rhombohedral PtCu2Cl6 (space group R-3, No. 148) by r2SCAN+rVV10 → exfoliation energy (E_exf) 18.5 meV Å⁻², E_exf per atom 68 meV atom⁻¹, monolayer ionization energy 6.30 eV
monoclinic Ir3PdSe8 (space group C2/m, No. 12) by r2SCAN+rVV10 → exfoliation energy (E_exf) 47.9 meV Å⁻², E_exf per atom 189 meV atom⁻¹, exfoliation energy from a more stable stacking 48.5 meV Å⁻², monolayer density of states at the Fermi level 0.53 per eV per atom
rhombohedral Lu2CCl2 (space group R-3m, No. 166) by r2SCAN+rVV10 → exfoliation energy (E_exf) 15.3 meV Å⁻², E_exf per atom 34 meV atom⁻¹, monolayer ionization energy 5.85 eV, single-layer electron affinity 4.65 eV
orthorhombic NiSr3 (space group Cmcm, No. 63) by r2SCAN+rVV10 → exfoliation energy (E_exf) 48.9 meV Å⁻², E_exf per atom 264 meV atom⁻¹, monolayer density of states at the Fermi level 0.80 per eV per atom, work function W of the 2D sheet 2.76 eV, single-layer total magnetization 0.11 μB per formula unit
orthorhombic SnS (space group Pnma, No. 62) by r2SCAN+rVV10 → exfoliation energy (E_exf) 31.4 meV Å⁻²
monoclinic VPtTe4 (space group C2/m, No. 12) by r2SCAN+rVV10 → exfoliation energy (E_exf) 24.3 meV Å⁻², E_exf per atom 104 meV atom⁻¹, exfoliation energy from a more stable stacking 25.5 meV Å⁻², monolayer density of states at the Fermi level 0.33 per eV per atom, work function W of the 2D sheet 5.07 eV
tetragonal TiSiTe (space group P4/nmm, No. 129) by r2SCAN+rVV10 → exfoliation energy (E_exf) 28.7 meV Å⁻², E_exf per atom 60 meV atom⁻¹, monolayer density of states at the Fermi level 0.31 per eV per atom, work function W of the 2D sheet 4.95 eV, vertical distance between the top and bottom atoms of a layer 6.64 Å
BiSbSi2Te6 (space group R3), orbitals: Bi Sb Si Te by r2SCAN+rVV10 → exfoliation energy (E_exf) 16.6 meV Å⁻², monolayer VBM Bi(s) fraction 2 %, Bi p-projected share of the highest occupied states of the isolated monolayer 0.00 %, monolayer VBM Sb(s) fraction 10 %, Sb p-projected share of the highest occupied states of the isolated monolayer 0.00 %, monolayer VBM Si(s) fraction 1 %